Computed values

1. YGe(001) [Cmcm]/C(110) [Fd-3m] stack, coincidence cell 3: r2SCAN+rVV10 closest atomic contact across the interface 2.09 Å
2. CuAu3(110) [Pm-3m]/AlAs(110) [F-43m] stack: r2SCAN+rVV10 closest atomic contact across the interface 2.55 Å, interface dipole potential 0.00659 eV
3. Pmmn RuB2(110) on P63mc GaN(11-20): r2SCAN+rVV10 closest atomic contact across the interface 1.49 Å, interface dipole potential 1.06 eV
4. NbSb2(20-1) [C2/m]/ZnAs(001) [Pbca] stack: r2SCAN+rVV10 closest atomic contact across the interface 2.55 Å, interface dipole potential 0.13 eV